First-principles data

At the rVV10 level, ScClBr2 (space group C2/m) shows a cell volume of 467.3 Å³, a number of atoms in the cell of 16 and a volume per atom of 29.20 Å³.

According to GGA-PBE, LiCl (space group Pm-3m) has a volume of the unit cell of 35.30 Å³, a number of atoms in the cell of 2 and a volume per atom of 17.65 Å³.

According to r2SCAN+rVV10, Pr3TaO4Br6 (space group P63/m) has a volume of the unit cell of 619.4 Å³ and a number of formula units Z of 2.

According to r2SCAN meta-GGA, BaPdSn (space group P213) has a volume of the conventional unit cell (Z = 4) of 366.6 Å³ and a volume per atom of 30.55 Å³.